Simulation summary

When orthorhombic FeNi$_6$Pt in Pmm2 is calculated with EAM (force field), the cell volume V (8 atoms) is 88.94 Å³ and the volume per atom is 11.12 Å³.